First-principles data

With PBEsol, we obtain for GaBNSb (P3m1) (+3.6% biaxial strain in the (0001) plane, other dimensions held) a bulk resistivity at room temperature of 57.0 micro-ohm cm.
With PBEsol, we obtain for tetragonal IrTaTi2 (P4_2/mmc, no. 131) a bulk resistivity at room temperature of 53.6 micro-ohm cm.
With r2SCAN, we obtain for 1T-nickel ditelluride (P-3m1, no. 164) a bulk resistivity at room temperature of 26.0 micro-ohm cm.
With PBEsol + SOC, we obtain for rhombohedral Hf2N2Zr (R-3m, no. 166) a bulk resistivity at room temperature of 44.0 micro-ohm cm.
Calculations on SrIn2 (P63/mmc) with r2SCAN yield a bulk resistivity at room temperature of 43.0 micro-ohm cm.
Calculations on hexagonal CaGaMg (P-62m, no. 189) with r2SCAN yield a bulk resistivity at room temperature of 27.0 micro-ohm cm.
With PBEsol, we obtain for tetragonal CuGeZr (P4/nmm, no. 129) a bulk resistivity at room temperature of 14.4 micro-ohm cm.
With PBEsol + SOC, we obtain for hexagonal LaPtSn (P-62m, no. 189) a bulk resistivity at room temperature of 53.0 micro-ohm cm.